Computed values

Task: estimate the r²SCAN result for tetragonal Cu₄In₅Sn₃ (space group I4̄2m, #121).
Answer: conventional cell volume 508.8 Å³, number of atoms in the cell 24 and volume per atom 21.20 Å³

Q: What does MACE-MPA-0 (machine-learned potential) give for monoclinic BaPdS₂O₆ (space group C2/c, #15)?
A: The volume of the unit cell is 706.3 Å³, the number of atoms in the cell is 40 and the volume per atom is 17.66 Å³.

Q: What does GGA-PBEsol give for rhombohedral Nb₂V₃Mo₂ (space group R3̄m, #166)?
A: The unit cell volume (hexagonal axes, Z = 3) is 312.8 Å³.

Task: estimate the MACE-MPA-0 (machine-learned potential) result for BaSnS3 (space group Pnma).
Answer: unit cell volume (20 atoms) 511.0 Å³

Q: What does GGA-PBEsol give for tetragonal RuRh₂In₃ (space group P4/mmm, #123)?
A: The cell volume is 97.18 Å³ and the number of atoms in the cell is 6.

Task: estimate the PET-OMat-S (machine-learned potential) result for CaMgAu2Ga (space group F222).
Answer: cell volume V 436.3 Å³ and number of formula units Z 4

Task: estimate the r²SCAN result for PtCuAl3 (space group P3m1).
Answer: cell volume V (Z = 1) 77.01 Å³ and volume per atom 15.40 Å³

Q: What does r²SCAN give for orthorhombic TaTiW₂ (space group Pmmm, #47)?
A: The volume of the conventional unit cell is 65.81 Å³ and the number of atoms in the cell is 4.

Task: estimate the HSE result for cubic BaTl (space group Pm3̄m, #221).
Answer: cell volume 78.80 Å³, number of atoms in the cell 2 and volume per atom 39.40 Å³

Task: estimate the PET-MAD-S 1.6 (machine-learned potential) result for B2 NiAl.
Answer: volume of the conventional unit cell 23.47 Å³ and number of atoms in the cell 2

Task: estimate the r²SCAN result for hexagonal Mo₂AsB (space group P6̄m2, #187).
Answer: volume of the unit cell (Z = 1) 54.09 Å³

Q: What does GGA-PBEsol give for monoclinic Y₄Si₃Ge (space group Cm, #8)?
A: The unit cell volume is 340.7 Å³, the number of formula units Z is 2 and the volume per atom is 21.29 Å³.

Q: What does MACE-MPA-0 (machine-learned potential) give for monoclinic KFeCl₄ (space group P2₁/c, #14)?
A: The cell volume V (Z = 4) is 756.1 Å³.

Task: estimate the HSE result for orthorhombic AgAu₂SF₂ (space group Immm, #71).
Answer: unit cell volume (12 atoms) 209.4 Å³ and volume per atom 17.45 Å³

Task: estimate the GGA-PBEsol result for ThCr2Si2-type LaNi₂As₂.
Answer: cell volume 167.1 Å³ and number of formula units Z 2

Task: estimate the PET-OMat-S (machine-learned potential) result for Mn3Ir13 (space group Amm2) (remark: not the ground state).
Answer: unit-cell volume 453.3 Å³, number of formula units Z 2 and volume per atom 14.17 Å³